| crystal | space group | case | measured | theory | remark | result |
|---|---|---|---|---|---|---|
| tetragonal ordered Hf$_{0.5}$Zr$_{0.5}$Ag$_{2}$ | P4/mmm, tetragonal | - | - | r²SCAN | - | interband contribution to ε$_{2}$ at 0.5 eV 22; interband contribution to ε$_{2}$ at 0.75 eV 32; interband contribution to ε$_{2}$ at 1 eV 34; interband contribution to ε$_{2}$ at 1.25 eV 24; interband contribution to ε$_{2}$ at 1.5 eV 24; interband contribution to ε$_{2}$ at 2 eV 23 |
| Cr1 O7 Si1 Te1 | No. 166 | - | - | r2SCAN+rVV10 | - | average volume per atom 14.4 A^3/atom |
| tetragonal CrNi$_{15}$Sn$_{4}$ | P4/mmm, tetragonal | - | - | r²SCAN | - | shortest Cr–Ni distance 2.47 Å; nearest-neighbour spacing d(Ni–Ni) 2.47 Å; shortest Ni–Sn distance 2.59 Å |
| orthorhombic Pt$_{3}$Si$_{2}$ | Cmcm, orthorhombic | - | - | GGA-PBEsol | - | average volume per atom 14.8 A^3/atom |
| SrS (100) [Fm$\bar{3}$m]/BN (0001) [P6$_{3}$/mmc] interface | - | - | - | r2SCAN+rVV10 with HSE06 band edges | - | band offset VBM(film) − VBM(substrate) 1.72 eV; band offset CBM(film) − CBM(substrate) -0.38 eV |
| cubic Sc$_{3}$PS$_{3}$ | Pm$\bar{3}$m, cubic | - | - | r2SCAN+rVV10 | - | formation enthalpy -1.96 eV per atom |
| monoclinic ordered Cd$_{0.8}$Hg$_{0.2}$S$_{0.2}$Se$_{0.2}$Te$_{0.6}$ | Cm, monoclinic | - | - | HSE | - | theoretical VBM–CBM gap 0.84 eV |
| monoclinic Cu$_{2}$ZrTe$_{3}$ | C2/m, monoclinic | pressurized to 4 GPa | - | MACE-MPA-0 (machine-learned potential) | - | wavenumber of the lowest-lying optical phonon at the Brillouin zone centre (negative if imaginary) 41.87 1/cm |
| triclinic C$_{9}$H$_{17}$Cl$_{4}$N$_{3}$O$_{5}$Pt | P$\bar{1}$, triclinic | - | - | r2SCAN+rVV10 | - | average volume per atom 10.5 A^3/atom |
| trigonal TaTi$_{4}$VC$_{3}$ | P3m1, trigonal | - | - | r²SCAN | - | density of states within about 0.2 eV of the Fermi energy 0.737 states/eV per atom; spin polarization near the Fermi level 1.74 %; largest on-site spin moment 0.364 μB |
| monoclinic Cs$_{3}$Ga$_{3}$Te$_{2}$S$_{4}$ | C2/c, monoclinic | (010) facet | - | r²SCAN | - | γ$_{surf}$ 0.09 J/m² |
| tetragonal Sr$_{3}$Ti$_{2}$O$_{5}$F$_{4}$ | I4/mmm, tetragonal | - | - | r²SCAN | - | electric field gradient (EFG) V$_{zz}$ at titanium nuclei 2.91 ×10²¹ V/m²; EFG asymmetry parameter η at the Ti site 0.00; Ti quadrupolar coupling magnitude 17.4 MHz; highest ν$_{NQR}$(Ti) 3.72 MHz |
| rhombohedral Cu$_{3}$Cr$_{8}$SnS$_{16}$ | R3m, rhombohedral | - | - | r²SCAN | - | net magnetic moment μ 0.82 μ_B/atom |
| monoclinic Mn$_{4}$Al$_{3}$Si$_{5}$ | P2, monoclinic | - | - | r²SCAN | - | net magnetic moment μ 0.00 μ_B/atom |
| orthorhombic ScZr$_{2}$NiCu$_{2}$In$_{3}$ | Amm2, orthorhombic | - | - | r²SCAN | - | shortest Ni–In distance 2.60 Å; shortest Cu–In distance 2.71 Å; shortest Sc–Cu distance 2.84 Å; shortest Zr–Cu distance 2.84 Å |
| LiZr2N3 | Cmcm | - | - | HSE | - | formation enthalpy -1.49 eV per atom |
| trigonal ScInVCl$_{6}$ | P$\bar{3}$1c, trigonal | - | - | HSE | - | size of the largest magnetic moment inside any vanadium atomic sphere 2.49 μB |
| hexagonal Sc$_{3}$RuPd$_{2}$Ga$_{3}$ | P$\bar{6}$2m, hexagonal | - | - | r²SCAN | - | Ru quadrupolar coupling magnitude 111 MHz; highest ν$_{NQR}$(Ru) 33.2 MHz; electric field gradient (EFG) V$_{zz}$ at palladium nuclei 14.6 ×10²¹ V/m²; EFG asymmetry parameter η at the Pd site 0.00; Pd quadrupolar coupling magnitude 233 MHz; highest ν$_{NQR}$(Pd) 69.8 MHz |
| orthorhombic ordered Ga$_{0.25}$Al$_{0.75}$Sb | Pmm2, orthorhombic | neutral Al monovacancy (site 1 of 2), 32-atom supercell | - | PBEsol+D3(BJ) | doubtful: the moment doesn't fit the electron count, so bands are partly filled on this k-mesh | total magnetic moment per cell 1.792 μB; largest on-site spin moment 0.125 μB |
| tetragonal Nb$_{2}$Pd$_{9}$Sb | P4/mmm, tetragonal | - | - | r²SCAN | - | formation enthalpy -0.38 eV per atom |
| monoclinic Ca$_{8}$Mg$_{2}$Au | C2/m, monoclinic | - | - | r²SCAN | - | CIE 1976 lightness 85; CIE a* -1; b* value 10; chroma (C*$_{ab}$) 10 |
| monoclinic AgAs$_{2}$ | P2$_{1}$/c, monoclinic | - | - | HSE | - | theoretical smallest direct gap 1.20 eV; theoretical band-gap energy (incl. SOC) 0.95 eV |
| SiO2 | P21/c | - | SiO2 (phase not stated): band gap = 8.6 eV (bulk) | r²SCAN | - | r2SCAN band gap without spin-orbit coupling 6.38 eV |
| ZrCoGa | P-62m | - | - | r²SCAN | - | B$_{0}$ 144 GPa |
| tetragonal spinel cadmium manganite | - | - | - | r2SCAN+U | - | electric field gradient (EFG) V$_{zz}$ at oxygen nuclei -2.62 ×10²¹ V/m²; EFG asymmetry parameter η at the O site 0.04; O quadrupolar coupling magnitude 1.62 MHz; highest ν$_{NQR}$(O) 0.486 MHz |
| B20 chromium monosilicide | - | - | - | r²SCAN | - | volume-normalized absorption cross section of a small nanosphere in water (400–700 nm) 11 μm²/μm³; volume-normalized absorption cross section of a small nanosphere in water (700–1350 nm) 4.4 μm²/μm³ |
| tetragonal Sc$_{3}$Pd$_{2}$ | P4/mbm, tetragonal | - | - | r²SCAN | - | spectral width of the hyperbolic regime 0.00 eV; average interband dielectric loss factor ε″ over the 800–2500 nm band 46 |
| monoclinic BiMoO$_{4}$F | C2/m, monoclinic | (001) facet, Bi-terminated, with O$_{2}$F beneath | - | r²SCAN | - | γ$_{surf}$ 0.33 J/m² |
| monoclinic CuSO$_{3}$ | C2/m, monoclinic | - | - | r2SCAN+rVV10 | - | formation enthalpy -1.02 eV per atom |
| monoclinic Cs$_{3}$PrO$_{3}$ | C2/m, monoclinic | - | - | r2SCAN0 | - | formation enthalpy -1.94 eV per atom |
| Zr2Pd3Au2 | C2/m | - | - | r²SCAN | - | ε′(633 nm) 8.0; imaginary part of the dielectric constant at a wavelength of 633 nm 22 |
| Sr2Mg3O5 | Immm | -0.8% uniaxial strain along [001] | - | HISS | - | average volume per atom 12.7 A^3/atom |